Formula & Symmetry & Theory & Result \\
\hline
Sn$_3$Fe$_8$Ti$_4$Sb & Pm-3m, cubic & r²SCAN & unit cell volume (Z = 1) 228.8 Å³ \\
MgNi2Ga & P4/mmm & MACE-MPA-0 (machine-learned potential) & unit cell volume 52.94 Å³; number of formula units Z 1 \\
InHgBa & Pnma, orthorhombic & r²SCAN & unit cell volume (12 atoms) 382.9 Å³ \\
Co$_2$MgF$_6$ & R3, rhombohedral & r2SCAN+U & unit cell volume (hexagonal axes) 329.7 Å³; number of atoms in the cell 27 \\
SrCsI$_3$ & R-3, rhombohedral & r2SCAN+rVV10 & unit cell volume (hexagonal axes, 30 atoms) 1562 Å³ \\
tetragonal perovskite TiPbO$_3$ & - & vdW-DF & unit cell volume (5 atoms) 72.65 Å³ \\
GaAlAs$_2$ & P4/mmm, tetragonal & PET-MAD-S 1.6 (machine-learned potential) & unit cell volume 74.37 Å³; number of formula units Z 1 \\
alpha-Ga$_2$O$_3$ & - & DFT-LDA & unit cell volume (hexagonal axes, 30 atoms) 287.1 Å³; volume per atom 9.570 Å³ \\
MgAgSn & P63/mmc & optB86b-vdW & unit cell volume 127.7 Å³; number of formula units Z 2 \\
Pt$_5$AgNi & R3m, rhombohedral & EAM (force field) & unit cell volume (hexagonal axes, Z = 3) 309.4 Å³; volume per atom 14.73 Å³ \\
SiTeI & C2/m, monoclinic & r2SCAN+D3(BJ) & unit cell volume (Z = 4) 426.9 Å³ \\
Bi$_4$TeS$_5$ & R3m, rhombohedral & r2SCAN+rVV10 & unit cell volume (hexagonal axes) 824.4 Å³; number of formula units Z 3; volume per atom 27.48 Å³ \\
Mo2Ru3Ni3 & P-6m2 & r²SCAN & unit cell volume (Z = 1) 103.6 Å³ \\
LaPS & Pnma, orthorhombic & PET-MAD-S 1.6 (machine-learned potential) & unit cell volume (Z = 8) 567.7 Å³ \\
Ge5Si2C & Cmm2 & r²SCAN & unit cell volume 301.5 Å³; number of formula units Z 2; volume per atom 18.85 Å³ \\
NbCa$_3$O$_5$ & P2$_1$/c, monoclinic & r²SCAN & unit cell volume (72 atoms) 938.2 Å³; volume per atom 13.03 Å³ \\
Co$_2$Rh$_3$Ir$_3$Zr$_8$ & Cm, monoclinic & GGA-PBEsol & unit cell volume 553.8 Å³; number of atoms in the cell 32 \\
CoSi & P2$_1$/c, monoclinic & PET-OMAD-S (machine-learned potential) & unit cell volume 84.66 Å³; number of formula units Z 4 \\
Zn$_2$Cd$_2$MgO$_5$ & F222, orthorhombic & GGA-PBEsol & unit cell volume 538.7 Å³; number of formula units Z 4 \\
stannite-type MnCu$_2$GeSe$_4$ & - & r²SCAN & unit cell volume 357.0 Å³; number of atoms in the cell 16 \\
Nb$_2$TiN$_3$ & I4/mmm, tetragonal & GGA-PBE & unit cell volume 125.0 Å³; number of atoms in the cell 12; volume per atom 10.42 Å³ \\
alpha-BiI & C2/m & r2SCAN+D4 & unit cell volume (32 atoms) 1322 Å³ \\
Cu3Au-type Pt$_3$Sc & - & PET-OMat (a learned potential that was trained on PBE), at its own relaxed structure and not DFT's & unit cell volume (4 atoms) 64.20 Å³; volume per atom 16.05 Å³ \\
GdLaO$_3$ & P3m1, trigonal & r²SCAN & unit cell volume (Z = 1) 76.42 Å³ \\